First-principles data

[PET-OMAD-S (machine-learned potential)] diamond cubic Sn(311) surface, d_slab = 7.9 Å, hydrogen termination: surface energy relative to the bulk and H2 molecules = 0.591 J/m²